{"compound": "Ni₃Sc₃GeAs₂", "space_group": "P6̄2m", "method": "DFT-r2SCAN", "magnetic moment [μB per formula unit]": 0.00}
{"compound": "Fe5SbAs3", "space_group": "Imm2", "method": "DFT-r2SCAN", "remark": "another spin order may be lower", "magnetic moment [μB per formula unit]": 12.86}
{"compound": "MnTiW4Se12", "space_group": "P-6", "method": "DFT-r2SCAN", "remark": "the magnetic order is undecided", "magnetic moment [μB per formula unit]": 1.00}
{"compound": "Be₂BN", "space_group": "R3̄m", "method": "DFT-r2SCAN", "magnetic moment [μB per formula unit]": 0.00}
{"compound": "Tm6Pd2Al", "space_group": "Immm", "method": "DFT-r2SCAN", "remark": "4f moments left out", "magnetic moment [μB per formula unit]": 0.00}
{"compound": "Cu₃NiCo₃", "space_group": "I4mm", "method": "DFT-PBEsol", "remark": "another spin order may be lower", "magnetic moment [μB per formula unit]": 5.14}
{"compound": "Ti₅Co₆Mo", "space_group": "Cmmm", "method": "r²SCAN+rVV10", "remark": "another spin order may be lower", "magnetic moment [μB per formula unit]": 7.38}
{"compound": "Fe₃Mg₂As", "space_group": "R3̄m", "method": "DFT-r2SCAN", "magnetic moment [μB per formula unit]": 0.00}
{"compound": "LiNaS", "space_group": "P4/nmm", "method": "HSEsol", "magnetic moment [μB per formula unit]": 0.00}
{"compound": "Fe₂Mn", "space_group": "P3̄m1", "method": "DFT-PBEsol", "remark": "another spin order may be lower", "magnetic moment [μB per formula unit]": 5.19}
{"compound": "SrAu2Al2", "space_group": "I4/mmm", "method": "DFT-r2SCAN", "magnetic moment [μB per formula unit]": 0.00}
{"compound": "MnLa₂O₄", "space_group": "Fmmm", "method": "DFT-HSE06", "remark": "another spin order may be lower", "magnetic moment [μB per formula unit]": 4.76}
{"compound": "Hg₂Ca₂Te", "space_group": "R3̄m", "method": "DFT-r2SCAN", "magnetic moment [μB per formula unit]": 0.00}
{"compound": "Ru₃CaSr₂O₉", "space_group": "Cmmm", "method": "DFT (LDA)", "remark": "another spin order may be lower", "magnetic moment [μB per formula unit]": 2.21}
{"compound": "Pt₃FeZr₅", "space_group": "P6₃/mcm", "method": "DFT-r2SCAN", "magnetic moment [μB per formula unit]": 0.00}
{"compound": "In₃NiCo₂", "space_group": "P4/mmm", "method": "DFT-PBEsol", "remark": "another spin order may be lower", "magnetic moment [μB per formula unit]": 1.13}
{"compound": "NaSrLaWReO₁₂As", "space_group": "I4̄", "method": "DFT-HSE06", "magnetic moment [μB per formula unit]": 0.00}
{"compound": "Bi2Si2O5", "space_group": "C2", "method": "r²SCAN+rVV10", "magnetic moment [μB per formula unit]": 0.00}
{"compound": "vanadium dioxide", "space_group": "Pbcn", "method": "SCAN+rVV10", "magnetic moment [μB per formula unit]": 1.00}
{"compound": "Cu₃Pt₃Ni₂", "space_group": "Immm", "method": "DFT-r2SCAN", "magnetic moment [μB per formula unit]": 0.00}
{"compound": "LiBiMgCl6", "space_group": "P312", "method": "r²SCAN+rVV10", "magnetic moment [μB per formula unit]": 0.00}
{"compound": "Mo3ReC2", "space_group": "P-6m2", "method": "DFT-r2SCAN", "magnetic moment [μB per formula unit]": 0.00}
{"compound": "Al₂Be₁₅Fe₂", "space_group": "R3̄m", "method": "DFT-r2SCAN", "magnetic moment [μB per formula unit]": 0.00}
{"compound": "Ni₂CoY₄KC₉", "space_group": "Pmn2₁", "method": "DFT-PBEsol", "magnetic moment [μB per formula unit]": 0.00}